Simulation summary

We ran r2SCAN+U on monoclinic trirutile CrTa2O6 and found that its total spin moment per formula unit is 0.00 μB.
When VMoS2Te2 (Cm, No. 8) is calculated with HSE06+D3(BJ) (remark: another spin order may be lower), the magnetic moment per formula unit is 1.05 μB.
When ScF3 (P6/mmm) is calculated with r2SCAN, the magnetic moment per formula unit is 0.00 μB.
When CsCdRuBr6 (C2, No. 5) is calculated with r2SCAN+rVV10, the total magnetic moment is 1.00 μB/formula unit.
When ZrTa2Tc2Ru (Cmmm) is calculated with r2SCAN, the magnetic moment per formula unit is 0.00 μB.
When Cs4Zn2PbSn (Pmmn, No. 59) is calculated with HSE06, the total spin moment is 0.00 μB/formula unit.
We ran r2SCAN on La4Y7Mg7Cu2 (P4mm) and found that its net moment per formula unit is 0.72 μB.
We ran r2SCAN on NaMg2AlSe4 (Pmn21, No. 31) and found that its net magnetic moment per formula unit is 0.00 μB.
When BaMgMnTe3 (Cmcm) is calculated with r2SCAN+rVV10, the net magnetic moment is 0.00 μB/formula unit.
When GaAlTe3 (Cc, No. 9) is calculated with r2SCAN+rVV10, the total magnetic moment is 0.00 μB per formula unit.
When Cs4MgI6 (R-3c, No. 167) is calculated with r2SCAN, the magnetic moment per formula unit is 0.00 μB.
We ran r2SCAN+rVV10 on Ga2Te2Se (Cc) and found that its net magnetic moment is 0.00 μB/formula unit.